DFT results

| crystal | symmetry | theory | result |
|---|---|---|---|
| Ag2SnS2Te | Cmc2_1 | PBEsol | unit-cell volume 628.5 Å³; number of atoms in the cell 24; volume per atom 26.19 Å³ |
| LaCo12B6 | R-3m | r2SCAN | unit cell volume (hexagonal axes) 569.4 Å³; number of atoms in the cell 57 |
| Sr2PtGe3 | Fmmm | r2SCAN | unit cell volume 1177 Å³; number of formula units Z 8 |
| Ho2RuZn3 | R-3m | r2SCAN | cell volume V (hexagonal axes) 319.3 Å³; number of formula units Z 3; volume per atom 17.74 Å³ |
| SmTlPb2 | Cmcm | r2SCAN | cell volume 477.1 Å³; number of atoms in the cell 16 |
| LaNiIr4 | Cmmm | r2SCAN | cell volume (12 atoms) 204.5 Å³ |
| MgNb2B6 | P6/mmm | r2SCAN | unit-cell volume (9 atoms) 84.33 Å³; volume per atom 9.370 Å³ |
| Ta2NbVGe2 | P3m1 | PBE | cell volume V 210.2 Å³; number of formula units Z 2 |